Computed values

At the PBEsol, with HSE06's band energies level, chalcopyrite ZnGeP₂ shows a weighted electron mobility, the mobility times the density-of-states mass to the power 3/2 of 380 cm²/(V s) and an electron mobility along c, where the crystal is tetragonal, trigonal or hexagonal of 490 cm²/(V s).